DFT results

Task: estimate the r2SCAN+rVV10 result for Ba3Mg2Sb4 (C2/m).
Answer: plasma energy ħω_p 0.80 eV, Fermi-surface rms average of vF 2.93 ×10⁵ m/s, ρλ 247 ×10⁻¹⁶ Ω m², ħω_p,min 0.23 eV, maximum plasma energy ħω_p 1.08 eV and resistivity × MFP along the best axis 144 ×10⁻¹⁶ Ω m²

Task: estimate the HISS result for C22H4F8O2 (P-1) (at 6 GPa).
Answer: theoretical direct gap Eg,dir 2.599 eV

Experiment gives CdTeO3 (phase not stated) a band gap of 3.9 eV (direct).
Task: estimate the r2SCAN with independent particles and HSE06's gap, where absorption reaches 1 per μm result for beta-cadmium tellurite (on the r2SCAN structure) (remark: by direct transitions alone, 0.18 eV above the indirect gap).
Answer: theoretical optical band gap 4.02 eV

Task: estimate the r2SCAN+rVV10 result for trigonal MgCl2 (0001) with an α-Ta (110) overlayer (remark: this method failed a lab check: work of separation).
Answer: work of separation 0.247 J m⁻²

Task: estimate the r2SCAN with HSE06 band edges result for S vacancy in MgZn2S3 (Imm2) (site 4d at 0 0.17 0.26).
Answer: zero-phonon line (ZPL) for electron capture at q = +1 2.09 eV, ⟨ħω⟩ (e⁻ capture, initial q = +1) 16 meV and classical energy barrier to non-radiative electron capture by the defect in charge state +1 0.10 eV

Task: estimate the DFT-HSE06 result for C8H6N4OS (P-1).
Answer: theoretical minimum direct band gap 3.81 eV and theoretical fundamental gap including spin–orbit effects 3.71 eV

Task: estimate the DFT-PBEsol result for Al4Fe5V (P4/mmm) (remark: without LO-TO splitting).
Answer: highest optical phonon frequency at Γ 391 1/cm

Task: estimate the r2SCAN+rVV10 result for tetragonal Na2HgO2 (001) with a tetragonal FeF2 (110) overlayer.
Answer: work of separation 0.810 J m⁻², shortest film–substrate distance 2.00 Å and dipole-induced potential shift at the interface 2.89 eV

Task: estimate the r2SCAN+U result for Cs2PuP2O8 (P-3m1).
Answer: formation energy per atom -2.81 eV atom⁻¹

Task: estimate the r2SCAN+rVV10 result for TaMnS4 (Pmn21).
Answer: shortest Mn–S distance 2.33 Å and shortest Ta–S distance 2.46 Å

Q: What does DFT-r2SCAN give for YZr4Zn5 (P4/mmm)?
A: The ε2^inter(0.5 eV) is 50, the ε2^inter(0.75 eV) is 37, the ε2^inter(1 eV) is 25, the ε2^inter(1.25 eV) is 23, the ε2^inter(1.5 eV) is 23 and the ε2^inter(2 eV) is 24.

Task: estimate the DFT-HSE06 result for the Se(3d5/2) photoemission peak of zirconium triselenide (Cmcm).
Answer: binding energy relative to the valence band maximum 53.01 eV